formula & symmetry & theory & remark & result \\
\hline
N1 Sm3 Sn1 & Pm$\bar{3}$m & r²SCAN & - & cell volume V (Z = 1) 119.0 Å³ \\
HfZrGe2O8 & P-1 & GGA-PBEsol & - & cell volume V (12 atoms) 131.0 Å³ \\
Al5 B1 N6 & P3m1 & GGA-PBEsol & - & cell volume V (Z = 1) 116.9 Å³ \\
BaSr2F6 & P-3m1 & PBE0 & - & cell volume V (9 atoms) 157.7 Å³ \\
B20 NiSi & P2$_1$3 & PET-OMat-S (machine-learned potential) & - & cell volume V (Z = 4) 91.41 Å³ \\
Ge1 O8 Si3 & Cmmm & PBEsol+D3(BJ) & - & cell volume V 197.2 Å³; number of atoms in the cell 24 \\
CoPdAu2In & P3m1 & PET-OMat-S (machine-learned potential) & - & cell volume V 93.11 Å³; number of atoms in the cell 5 \\
La4RhZn3 & Pmm2 & PET-MAD-S 1.6 (machine-learned potential) & doubtful: it relaxed to a cell whose proportions differ from the given one's by over 8% & cell volume V (8 atoms) 208.8 Å³ \\
Ir1 Mg1 P1 & P$\bar{6}$m2 & GGA-PBEsol & - & cell volume V 49.42 Å³; number of atoms in the cell 3 \\
Cu4 S3 Se1 Sn2 Te4 Zn2 & Cm & GGA-PBEsol & - & cell volume V 765.9 Å³; number of formula units Z 2 \\
Cd1 Mg1 O2 & I$\bar{4}$2d & LDA & - & cell volume V 212.6 Å³; number of formula units Z 4; volume per atom 13.29 Å³ \\
Br6 La1 Rb3 & C2/m & optB88-vdW & - & cell volume V 846.4 Å³; number of formula units Z 2; volume per atom 42.32 Å³ \\